Computed values

[r2SCAN] SrCu2Ge2 [I4/mmm]: one-dimensional rms displacement of Sr atoms at 0 K = 0.040 Å, one-dimensional rms displacement of Cu atoms at 0 K = 0.049 Å, one-dimensional rms displacement of Ge atoms at 0 K = 0.042 Å
[r2SCAN] La2CuRhO6 [R-3]: one-dimensional rms displacement of La atoms at 0 K = 0.035 Å, one-dimensional rms displacement of Cu atoms at 0 K = 0.037 Å, one-dimensional rms displacement of Rh atoms at 0 K = 0.031 Å, one-dimensional rms displacement of O atoms at 0 K = 0.062 Å
[r2SCAN] GdCoGa2 [Cmmm]: one-dimensional rms displacement of Gd atoms at 0 K = 0.037 Å, one-dimensional rms displacement of Co atoms at 0 K = 0.043 Å, one-dimensional rms displacement of Ga atoms at 0 K = 0.043 Å
[r2SCAN] Cu2Cd Laves phase [P63/mmc]: one-dimensional rms displacement of Cu atoms at 0 K = 0.046 Å, one-dimensional rms displacement of Cd atoms at 0 K = 0.041 Å